Y$_{3}$Co$_{7}$B$_{2}$ (space group R-3m, no. 166)
functional: DFT (r2SCAN)
magnetic moment per atom: 0.00 μ_B/atom

uranyl metaborate (space group C2/c, no. 15), at 300 K
functional: r2SCAN+rVV10
constant-volume heat capacity: 2.06 MJ/(m³ K)